Task: estimate the PBE+D3(BJ) result for an atomically thin sheet of TaNbMo<sub>2</sub>O<sub>11</sub> (R3m) (2-layer stack).
Answer: energy of cleavage 0.48 J m⁻²

Q: What does DFT-r2SCAN give for Sc<sub>9</sub>Pt<sub>4</sub>Ge (P6<sub>3</sub>/mmc)?
A: The E<sub>f</sub> is -0.93 eV atom⁻¹.

Q: What does r2SCAN+rVV10 give for NaSn<sub>2</sub>(AsO<sub>4</sub>)<sub>3</sub> (R-3c)?
A: The volume per atom is 14.7 Å^3/atom.

Q: What does DFT-r2SCAN give for LuPtGe (P-62m)?
A: The ρ is 13.53 g cm⁻³, the energy relative to competing phases is 78 meV atom⁻¹, the cohesive energy per atom is 5.73 eV atom⁻¹ and the D(E<sub>F</sub>) is 0.41 per eV per atom.